DFT results

r2SCAN with HSE06 band edges run on orthorhombic Ba(OH)Br (Pnma), interstitial bromine (Br_i), Δμ at the growth limit of lowest defect ΔHf finished: energy of defect formation with the Fermi level at the gap centre = 2.10 eV
r2SCAN shifted to the HSE06 gap run on tetragonal Sr3Ge2O7 (I4/mmm) finished: n⊥c (λ = 589 nm) = 1.95, refractive index n in the crystallographic c direction at λ = 589 nm = 1.96
r2SCAN run on tetragonal LaRh2As2 (P4/nmm) finished: E_f = -1.07 eV per atom
r2SCAN run on orthorhombic Ca3Pd3Au (Cmcm) finished: calculated band gap = 0.00 eV
r2SCAN run on K2PdS2 (Immm) finished: energy above the hull (EAH) = 0.0 meV atom⁻¹, E_coh per atom = 3.42 eV per atom, mass density = 3.42 g cm⁻³
HSE06 with spin–orbit coupling run on monoclinic AgCuGa2Te2Se2 (C2), electron transport finished: max. power factor/τ (T = 300 K) = 1.8 ×10¹⁰ W/(m K² s), max. power factor/τ (T = 600 K) = 6.6 ×10¹⁰ W/(m K² s), max. power factor/τ (T = 900 K) = 15 ×10¹⁰ W/(m K² s)
r2SCAN run on monoclinic SmMoO4F (P2_1/c), (001) face, outermost layer O, subsurface F (out of OF), O (out of OF) and Mo (remark: 4f levels left out) finished: position of filled surface states above the valence band edge = 0.15 eV, directionally averaged tensile surface stress = 0.8 N/m
r2SCAN+rVV10 with HSE06 band edges run on tetragonal ZnAl2Te4 (I-4), aluminum-on-zinc antisite (Al_Zn), Δμ at the growth limit of lowest defect ΔHf finished: formation energy at the VBM for charge state +1 = -1.17 eV, formation energy at the VBM for charge state -1 = 3.09 eV